{"formula": "Sc₆TeO₁₂", "sg": "#148", "case": "calculated at 300 K", "xc": "r2SCAN meta-GGA", "frequency below which heat is carried in 100 nm grains (50%) [cm-1]": 95, "frequency below which heat is carried in 100 nm grains (90%) [cm-1]": 304}